According to r2SCAN meta-GGA, Na3Li2Fe3Zr2Ti2O15 in P321 has a ρ of 4.24 g/cm³, an E_hull (compound itself excluded from the hull) of 74 meV atom⁻¹ and a cohesive energy per atom of 5.67 eV atom⁻¹. According to r2SCAN meta-GGA, strontium zirconium selenide (Sr3ZrSe5) in C2/m has a ρ of 4.32 g/cm³, an E_hull (compound itself excluded from the hull) of 31 meV atom⁻¹ and a cohesive energy per atom of 4.71 eV atom⁻¹. According to r2SCAN meta-GGA, zinc hafnium nitride (Zn4HfN4) in C2/m (treated as non-magnetic) has a ρ of 7.37 g/cm³ and a cohesive energy per atom of 3.99 eV atom⁻¹.